Simulation summary

* rhombohedral GeBi2Se2Te2 [R-3m, no. 166]: mBEEF mean atomic volume 27.5 A^3/atom